GGA-PBEsol gives NaCl-type LaSb (-3% (001) biaxial strain, out-of-plane dimension fixed) a mean distance to the nearest neighbour of 3.130 Å, a shortest distance from La to its first shell of neighbours of 3.130 Å and a longest distance from La to its first shell of neighbours of 3.226 Å.
GGA-PBE predicts that an ordered TaAs0.5P0.5(010) slab (Imm2) (3.4 Å thick layer) has a mean distance to the nearest neighbour of 2.465 Å, a distance between the film's outermost nuclei of 4.820 Å and a shortest distance between two atoms of 2.427 Å.
GGA-PBE predicts that a 1H-CaAlSi(11-20) slab (P-6m2) (4.2 Å thick layer) has a mean distance to the nearest neighbour of 2.652 Å, a distance between the film's outermost nuclei of 2.486 Å and a shortest distance between two atoms of 2.411 Å.
GGA-PBEsol predicts that Ru2 Ti3 (I4/mmm) (same cell size and shape as Ru2Al3) has a mean distance to the nearest neighbour of 2.573 Å and a mean distance from the Ti site to its 14 nearest neighbours of 2.774 Å.
GGA-PBEsol predicts that rock-salt SrTe (Fm-3m) (-3% uniaxial strain along [001], other dimensions held) has a mean distance to the nearest neighbour of 3.208 Å, a shortest distance from Sr to its first shell of neighbours of 3.208 Å and a longest distance from Sr to its first shell of neighbours of 3.307 Å.
DFT-LDA gives an Al1 As3 Ga1 In1(11-20) slab (P3m1) (6.1 Å thick layer) a mean distance to the nearest neighbour of 2.457 Å, a distance between the film's outermost nuclei of 4.813 Å and a shortest distance between two atoms of 2.414 Å.
GGA-PBEsol gives Ca2 I1 P1 (R-3m) (-2.4% (11-20) biaxial strain, out-of-plane dimension fixed) a mean distance to the nearest neighbour of 2.891 Å, a shortest distance from Ca to its first shell of neighbours of 2.776 Å and a longest distance from Ca to its first shell of neighbours of 2.803 Å.
GGA-PBEsol gives BeZnS2 (P3m1) (+3% uniaxial strain along [0001], other dimensions held) a mean distance to the nearest neighbour of 2.185 Å, a shortest distance from Be to its first shell of neighbours of 2.131 Å and a longest distance from Be to its first shell of neighbours of 2.188 Å.